When A15 Mo3Ge is calculated with DFT (PBEsol), the mean linear thermal expansion coefficient at 300 K is 6.329 10⁻⁶/K, the mean Grüneisen parameter at 300 K is 1.868, the heat capacity at constant pressure at 300 K is 94.56 J/(mol K) and the entropy at 298.15 K is 114.04 J/(mol K). When wolframite-type MoNiO4 is calculated with PBEsol, harmonic, at constant volume, the harmonic heat capacity at 298 K by PBEsol is 111.6 J/(mol K). When CuLaO2 (space group R-3m) is calculated with PET-MAD, quasi-harmonic to first order, at constant pressure (on a structure that the potential relaxed and DFT didn't), the heat capacity at constant pressure at 300 K by a learned potential is 84.4 J/(mol K). We ran DFT (PBEsol) on SnSr (space group Cmcm) and found that its lowest optical phonon at the zone centre (negative if imaginary) is 56.04 cm⁻¹, its mean linear thermal expansion coefficient at 300 K is 15.81 10⁻⁶/K, its mean Grüneisen parameter at 300 K is 1.405, its heat capacity at constant pressure at 300 K is 50.54 J/(mol K) and its entropy at 298.15 K is 92.20 J/(mol K).